Simulation summary

Q: What does r²SCAN give for Hf6TiN7 (R-3m)?
A: The DOS within ~0.4 eV of EF is 0.314 states/eV per atom.

Task: estimate the r2SCAN+rVV10 result for Mo(110) on ZrO2(110) (polar orthorhombic hafnia structure).
Answer: interlayer distance at the interface 1.66 Å

Q: What does rMS-RPBEl give for orthorhombic Cd2Fe (Cmcm, #63)?
A: The DOS within ~0.2 eV of EF is 0.458 states/eV per atom, the spin polarization near the Fermi level is -34.25 % and the maximum local spin moment is 2.803 Bohr magnetons.

Task: estimate the r²SCAN result for monoclinic AuCu6Si2 (C2/m, #12).
Answer: shear modulus G 43.4 GPa, Young's modulus E 118 GPa, Poisson's ratio 0.36, calculated density 9.01 g/cm^3, bulk modulus under hydrostatic loading 136 GPa and universal anisotropic index 1.4

Task: estimate the r²SCAN result for CaMgPt (P-62m).
Answer: D(EF) with spin-orbit interaction 0.36 per eV per atom and cohesive energy with SOC 3.81 eV atom⁻¹

Task: estimate the PBEsol result for orthorhombic Na3PSe4 (Pmn2_1, #31).
Answer: calculated density 2.907 g/cm^3, mean nearest-neighbor separation 2.443 Å, lattice parameter a 8.784 Å, b 7.617 Å, lattice constant c 7.099 Å and mean Na-site bond distance (CN = 6) 3.292 Å

Q: What does r²SCAN give for cubic Ni6La12P (Im-3, #204)?
A: The calculated band gap is 0.00 eV.

Q: What does r²SCAN give for tetragonal Pd2SrSb2 (P4/nmm, #129)?
A: The total magnetic moment per atom is 0.00 Bohr magnetons per atom.

Q: What does r²SCAN give for orthorhombic SnIn3Au4 (Pmm2, #25)?
A: The product of resistivity and electron mean free path along the least favourable axis is 17.0 ×10⁻¹⁶ Ω m².

Task: estimate the PET-OMat-S (machine-learned potential) result for triclinic RhCrV2Ta2 (P-1, #2).
Answer: Voigt–Reuss–Hill shear modulus 79.60 GPa, Young's modulus (Voigt–Reuss–Hill average) 211.8 GPa, highest zone-center phonon frequency of the computed cell 289.4 1/cm, total energy with respect to the Amm2-ordered phase 22.16 meV per atom, Voigt-Reuss-Hill Poisson ratio ν_VRH 0.330 and longitudinal wave velocity of the polycrystalline aggregate 5.234 km s⁻¹

Task: estimate the r²SCAN result for tetragonal Nb4BaO6 (P4/mmm, #123).
Answer: λe-ph 0.26, percentage of the electron-phonon coupling constant λ from the three lowest branches 6 %, superconducting transition temperature 0.00 K, Tc (anisotropic) 0.00 K, γ (with electron-phonon mass enhancement) 6.6 mJ/(K² mol of formula units) and total density of states at EF (spin up + spin down) 0.20 per eV per atom

Task: estimate the r²SCAN result for monoclinic HgCdTeSe (Cm, #8) (on the lattice of MgHgTeSe).
Answer: minimum optical phonon frequency ω_min at the Γ point (imaginary modes negative) 15.03 1/cm

Task: estimate the r²SCAN result for Zr5Mn7 (P-1).
Answer: Zr 4d projected DOS at the Fermi level (states/eV per Zr atom) 0.91 and Mn 3d projected DOS at the Fermi level (states/eV per Mn atom) 0.54

Task: estimate the r²SCAN result for monoclinic GaBiCa2O6 (P2_1/c, #14) (at 600 K).
Answer: lattice thermal conductivity 2.2 W/(m K), lattice thermal conductivity κl in the absence of isotopic disorder 2.2 W/(m K), lattice thermal conductivity at a grain size of 100 nm 2.0 W/(m K), thermal diffusivity due to phonons 0.69 mm²/s, constant-volume volumetric heat capacity ρc_v 3.21 MJ/(m³ K) and heat-capacity-weighted anharmonic linewidth-to-frequency ratio in percent 7.0

Q: What does r2SCAN+rVV10 give for orthorhombic NiTaSe3 (Ama2, #40)?
A: The reflectivity for light of wavelength 450 nm is 35 %, the reflectivity for light of wavelength 550 nm is 37 %, the reflectivity for light of wavelength 633 nm is 39 % and the reflectivity for light of wavelength 650 nm is 39 %.

Q: What does PET-OMAD-S (machine-learned potential) give for tetragonal In4PAsSb2 (P-42m, #111)?
A: The bulk modulus B is 48 GPa.

Q: What does r²SCAN give for tetragonal Au2ScY2 (P4/mbm, #127)?
A: The site-resolved magnetic moment (Y) is 0.10 Bohr magnetons, the site-resolved magnetic moment (Sc) is 0.42 Bohr magnetons and the site-resolved magnetic moment (Au) is 0.04 Bohr magnetons.

Task: estimate the r2SCAN+rVV10 result for triclinic AsS2 (P-1, #2).
Answer: elastic constant C44 13.2 GPa, elastic constant C55 27.7 GPa, elastic constant C66 9.9 GPa, elastic constant C14 5.4 GPa, elastic constant C15 3.3 GPa and elastic constant C16 -0.9 GPa

Task: estimate the r²SCAN result for monoclinic NpMgLi2Se4 (P2/m, #10).
Answer: electron effective mass for density of states calculations 17 m_e, Nc at room temperature 1.8e+21 cm⁻³, energy difference from the first conduction band to the next with the same spin 0.00 eV, effective mass (holes) 1.3 m_e, mdh* 2.0 m_e and VB effective density of states at room temperature 7.1e+19 cm⁻³

Q: What does r²SCAN give for monoclinic GaPd6Ba2Ge (C2/m, #12)?
A: The average interband contribution to Im(ε) in the 800–2500 nm range is 23.

Q: What does r²SCAN give for HgF2 (Fm-3m)?
A: The static relative permittivity is 10.6.

Q: What does r2SCAN and r2SCAN+rVV10 give for monoclinic In2SrBa2As4 (C2/m, #12)?
A: The static relative permittivity is 20.5.

Q: What does TPSS give for tetragonal SnNbBa2O6 (P4/mmm, #123) (remark: doubtful: it includes the strain energy of another functional's geometry)?
A: The formation energy is -2.54 eV atom⁻¹.

Task: estimate the r²SCAN result for hexagonal Hf3C2Sb (P6_3/mmc, #194).
Answer: bulk modulus B 174 GPa